Simulation summary

Formula & Space group & Case & Method & Remark & Lowest formation energy of an A$_B$ + B$_A$ antisite defect pair [eV] \\
\hline
rhombohedral GeHf$_2$Te$_2$ & R$\bar{3}$m, rhombohedral & elements: metals & r2SCAN meta-GGA & - & 2.49 \\
PrSi2 & I41/amd & elements: metals & r2SCAN meta-GGA & another defect is cheaper & 4.82 \\
tetragonal Ba$_2$FInSb$_2$ & P4$_2$/mcm, tetragonal & elements: metals & r²SCAN+rVV10 & another defect is cheaper & 2.80 \\
rhombohedral BiSe$_2$Tl & R$\bar{3}$m, rhombohedral & - & r2SCAN meta-GGA & - & 1.37 \\
Li3UN3 & Pm-3m & elements: metals & HSE06 hybrid DFT & - & 6.03 \\
cubic Hf$_3$Pt & Pm$\bar{3}$n, cubic & elements: metals & r2SCAN meta-GGA & - & 1.27 \\
Mg5Te3Se2 & I-4m2 & elements: metals & r2SCAN meta-GGA & another defect is cheaper & 7.06 \\
hexagonal GaTe & - & - & r²SCAN+rVV10 & - & 3.11 \\
orthorhombic Cu$_3$Po$_3$SeTa & Pma2, orthorhombic & - & r2SCAN meta-GGA & another defect is cheaper & 2.77 \\